First-principles data

| crystal | space group | functional | result |
|---|---|---|---|
| GaAs/AlAs0.125P0.6875Sb0.1875 on GaAs(001) | - | HSE06 with spin–orbit coupling | VBM of GaAs relative to AlAs₀.₁₂₅P₀.₆₈₇₅Sb₀.₁₈₇₅ 0.451 eV; calculated energy gap of GaAs 1.304 eV; calculated energy gap of AlAs₀.₁₂₅P₀.₆₈₇₅Sb₀.₁₈₇₅ 1.565 eV |
| Ba2CuRhO6 | C2/m | r²SCAN | first-neighbor distance r(Rh–O) 1.94 angstrom; first-neighbor distance r(Cu–O) 1.98 angstrom; first-neighbor distance r(Ba–O) 2.73 angstrom |